Within AM05, Ba3MgO4 in #194 (remark: doubtful: the cell and its end members may not have kept one structure) is found to have an energy of mixing from BaO and MgO in the P63/mmc structure of 300.2 meV/atom.